- Na5Ni9O16 in P2/m: r²SCAN+DMFT at 600 K magnetic-ion share of the DOS at whichever edge of that gap has the smaller share 6 %